DFT results

At the r2SCAN level, TiVCAs (P63mc) shows a shear modulus of 134 GPa, a Young's modulus of 327 GPa, a Poisson ratio of 0.22, a density of 6.19 g/cm³, a hydrostatic bulk modulus of 197 GPa and a universal anisotropy index of 0.25. At the r²SCAN+rVV10 level, Fm-3m Co2FeAl(110) on Fd-3m Si(110) (remark: this method failed a lab check: work of separation) shows a work of separation of 3.74 J/m². At the r2SCAN level, Ba2TaN3 (C2/c) shows a mean linear thermal expansion (100 K) of 7.7 ppm/K, a mean linear thermal expansion (200 K) of 9.8 ppm/K, a mean linear thermal expansion (300 K) of 10.5 ppm/K, a mean linear thermal expansion (400 K) of 10.9 ppm/K, a mean linear thermal expansion (500 K) of 11.1 ppm/K and a mean linear thermal expansion (700 K) of 11.4 ppm/K. At the r²SCAN+rVV10 level, PdSe2O5 (C2/c) (temp. 300 K) shows a cubic forces at classical thermal displacements percent of harmonic of 15, a four phonon percent of heat carrying phonons scattering of 7 and a tunnelling percent of conductivity of 5. According to PBEsol, Mn3RuN (P-4m2) has a density of 8.76 g/cm³, an energy above competing phases of 98 meV/atom and a states at Fermi level of 0.91 per eV per atom. At the r2SCAN level, ordered LaCuSn0.5Si0.5 (P-6m2) shows a reflectance (450 nm) of 40 %, a reflectance (550 nm) of 41 %, a reflectance (633 nm) of 46 % and a reflectance (650 nm) of 48 %. At the HSE06+SOC level, RhIn3 (P42/mnm) shows a undoped conductivity over relaxation time (a, 300 K) of 140 ×10¹⁸ per Ω m s, a undoped conductivity over relaxation time (a, 600 K) of 140 ×10¹⁸ per Ω m s, a undoped conductivity over relaxation time (a, 900 K) of 140 ×10¹⁸ per Ω m s, a undoped conductivity over relaxation time (c, 300 K) of 190 ×10¹⁸ per Ω m s, a undoped conductivity over relaxation time (c, 600 K) of 190 ×10¹⁸ per Ω m s and a undoped conductivity over relaxation time (c, 900 K) of 180 ×10¹⁸ per Ω m s. According to r2SCAN, Ta 4f in alpha-bismuth tantalate (reference: tantalum, in space group 229) has a binding energy from the valence band top of 23.52 eV, a binding energy shift of 1.92 eV, an initial state part of the shift of 0.21 eV and a screening part of the shift of 1.71 eV.